DFT results

compound	space group	method	result	experiment
ordered Cs3Ta0.5Nb0.5Te4	P-43m, No. 215	r2SCAN	strong optical absorption onset E_onset at 10 μm⁻¹ 2.055 eV; R(589 nm) 25.17 %; refractive index at 589 nm 2.869; extinction coefficient at 589 nm 0.605; refractive index at 193 nm 1.632; extinction coefficient at 193 nm 1.574	-
cubic calcium titanate	Pm-3m, No. 221	LDA	E_form -3.5 eV atom⁻¹	CaTiO3 (orthorhombic perovskite, Pnma): formation enthalpy -1660.6 kJ/mol (298 K)